Cu₆GaGe (P6̄m2, No. 187) | DFT-r2SCAN | distance to the convex hull 16 meV per atom | cohesive energy per atom 3.80 eV atom⁻¹ | total DOS at the Fermi energy 0.30 per eV per atom | bare Sommerfeld coefficient 5.68 mJ/(mol K²) | density ρ 8.87 g/cm³
VCo2Pt6 (Fmmm) | DFT-r2SCAN | distance to the convex hull 0.0 meV per atom | cohesive energy per atom 5.70 eV atom⁻¹ | total DOS at the Fermi energy 0.61 per eV per atom | bare Sommerfeld coefficient 12.87 mJ/(mol K²) | density ρ 17.45 g/cm³ | heat of formation with spin-orbit effects included -0.322 eV atom⁻¹
InPt₂ScTe₅ (C2/m, No. 12) | PET-MAD, harmonic, at constant volume, on a structure that the potential relaxed and DFT didn't | harmonic vibrational heat capacity at T = 298 K using a machine-learning force field (MLFF) 217.8 J/(mol K)
NTiV₂ (P4/nmm, No. 129) | DFT-r2SCAN | distance to the convex hull 5 meV per atom | cohesive energy per atom 5.71 eV atom⁻¹ | total DOS at the Fermi energy 0.62 per eV per atom | bare Sommerfeld coefficient 5.80 mJ/(mol K²) | density ρ 5.79 g/cm³
SrMn2AsP (I4mm) | DFT-r2SCAN | vibrational entropy S_vib at T = 50 K 19.0 J/(mol K) | vibrational entropy S_vib at T = 100 K 59.0 J/(mol K) | vibrational entropy S_vib at T = 200 K 125.0 J/(mol K) | vibrational entropy S_vib at T = 298 K 170.0 J/(mol K) | vibrational entropy S_vib at T = 600 K 254.0 J/(mol K) | vibrational entropy S_vib at T = 1000 K 317.0 J/(mol K)
AlInMgSe₄ (I4̄, No. 82) | r2SCAN+rVV10 | vibrational entropy S_vib at T = 50 K 36.4 J/(mol K) | vibrational entropy S_vib at T = 100 K 92.4 J/(mol K) | vibrational entropy S_vib at T = 200 K 182.0 J/(mol K) | vibrational entropy S_vib at T = 298 K 243.6 J/(mol K) | vibrational entropy S_vib at T = 600 K 360.5 J/(mol K) | vibrational entropy S_vib at T = 1000 K 448.7 J/(mol K)
As₄Fe₄NaSr (Cmmm, No. 65) | DFT-r2SCAN | distance to the convex hull 1 meV per atom | cohesive energy per atom 3.77 eV atom⁻¹ | total DOS at the Fermi energy 0.45 per eV per atom | bare Sommerfeld coefficient 10.6 mJ/(mol K²) | density ρ 5.36 g/cm³
tetragonal strontium disilicide (SrSi2) | DFT-r2SCAN | distance to the convex hull 11 meV per atom | cohesive energy per atom 4.12 eV atom⁻¹ | total DOS at the Fermi energy 0.28 per eV per atom | bare Sommerfeld coefficient 1.98 mJ/(mol K²) | density ρ 3.50 g/cm³ [measured: density = 3.51 g/cm³ (α-ThSi2 type, high-pressure high-temperature synthesised form, X-ray diffraction)]
AuO₆Y₃ (P1̄, No. 2) | DFT-r2SCAN | heat capacity C_v at 50 K 31 J/(mol K) | heat capacity C_v at 100 K 84 J/(mol K) | heat capacity C_v at 200 K 160 J/(mol K) | heat capacity C_v at 298 K 198 J/(mol K) | heat capacity C_v at 600 K 234 J/(mol K) | heat capacity C_v at 1000 K 244 J/(mol K)
NdNiP (P63/mmc) | DFT-r2SCAN | distance to the convex hull 10 meV per atom | total DOS at the Fermi energy 0.61 per eV per atom | bare Sommerfeld coefficient 4.35 mJ/(mol K²) | density ρ 7.09 g/cm³
FeSe₂Tl (C2/m, No. 12) | PBEsol+DMFT (remark: not the ground state) | γ 11.508 mJ/(mol K²)
Ba4Pt3Cu (Pmm2) | DFT-r2SCAN | distance to the convex hull 45 meV per atom | cohesive energy per atom 4.31 eV atom⁻¹ | total DOS at the Fermi energy 0.32 per eV per atom | bare Sommerfeld coefficient 6.08 mJ/(mol K²) | density ρ 8.23 g/cm³ | heat of formation with spin-orbit effects included -0.625 eV atom⁻¹
AgBTi (Cmcm, No. 63) | PBEsol+DMFT | γ 3.612 mJ/(mol K²)
HgPd4F12 (I4/mmm) | DFT-r2SCAN | distance to the convex hull 36 meV per atom | cohesive energy per atom 3.06 eV atom⁻¹ | total DOS at the Fermi energy 0.09 per eV per atom | bare Sommerfeld coefficient 3.7 mJ/(mol K²) | density ρ 5.50 g/cm³ | heat of formation with spin-orbit effects included -1.445 eV atom⁻¹
melt-quenched amorphous Co₇₃B₂₇ | DFT-r2SCAN (remark: a learned potential made the glass) | S_vib at T = 300 K 2.84 k_B per atom | zero-point energy 52.8 meV per atom
AuCaGa (Imm2, No. 44) | DFT-r2SCAN | distance to the convex hull 0.0 meV per atom | cohesive energy per atom 3.56 eV atom⁻¹ | total DOS at the Fermi energy 0.46 per eV per atom | bare Sommerfeld coefficient 3.27 mJ/(mol K²) | density ρ 7.95 g/cm³ | heat of formation with spin-orbit effects included -0.792 eV atom⁻¹
CaIr₂O₉Sr₃ (P2₁/c, No. 14) | DFT-r2SCAN | vibrational entropy S_vib at T = 50 K 27 J/(mol K) | vibrational entropy S_vib at T = 100 K 96 J/(mol K) | vibrational entropy S_vib at T = 200 K 234 J/(mol K) | vibrational entropy S_vib at T = 298 K 345 J/(mol K) | vibrational entropy S_vib at T = 600 K 576 J/(mol K) | vibrational entropy S_vib at T = 1000 K 760 J/(mol K)
NiPt₄Si₃Y₂ (P4̄m2, No. 115) | DFT-r2SCAN | distance to the convex hull 59 meV per atom | cohesive energy per atom 6.02 eV atom⁻¹ | total DOS at the Fermi energy 0.61 per eV per atom | bare Sommerfeld coefficient 14.3 mJ/(mol K²) | density ρ 10.75 g/cm³ | heat of formation with spin-orbit effects included -1.047 eV atom⁻¹
La₂Ni₄Sn₃Zn (P4̄m2, No. 115) | DFT-r2SCAN | distance to the convex hull 26 meV per atom | cohesive energy per atom 4.29 eV atom⁻¹ | total DOS at the Fermi energy 0.67 per eV per atom | bare Sommerfeld coefficient 15.9 mJ/(mol K²) | density ρ 7.90 g/cm³ | heat of formation with spin-orbit effects included -0.514 eV atom⁻¹
cadmium telluromolybdate (CdMoTeO6) (P4̄2₁m, No. 113) | r2SCAN+rVV10 | heat capacity C_v at 50 K 42.3 J/(mol K) | heat capacity C_v at 100 K 89.1 J/(mol K) | heat capacity C_v at 200 K 143.1 J/(mol K) | heat capacity C_v at 298 K 172.8 J/(mol K) | heat capacity C_v at 600 K 207.0 J/(mol K) | heat capacity C_v at 1000 K 217.8 J/(mol K)
Ni2As (P4/nmm), on the lattice of Cu2As | PBEsol+DMFT | γ 11.640 mJ/(mol K²)
CoMg₂RhSb₂ (Ibam, No. 72) | DFT-r2SCAN | distance to the convex hull 55 meV per atom | cohesive energy per atom 3.52 eV atom⁻¹ | total DOS at the Fermi energy 0.38 per eV per atom | bare Sommerfeld coefficient 5.40 mJ/(mol K²) | density ρ 6.64 g/cm³ | heat of formation with spin-orbit effects included -0.407 eV atom⁻¹
LiZnPO4·H2O (Pna21) | DFT-r2SCAN | heat capacity C_v at 50 K 28 J/(mol K) | heat capacity C_v at 100 K 65 J/(mol K) | heat capacity C_v at 200 K 119 J/(mol K) | heat capacity C_v at 298 K 153 J/(mol K) | heat capacity C_v at 600 K 201 J/(mol K) | heat capacity C_v at 1000 K 221 J/(mol K)
La2Rh6As3 (P-62m) | DFT-r2SCAN | distance to the convex hull 70 meV per atom | cohesive energy per atom 5.28 eV atom⁻¹ | total DOS at the Fermi energy 0.62 per eV per atom | bare Sommerfeld coefficient 16.2 mJ/(mol K²) | density ρ 9.34 g/cm³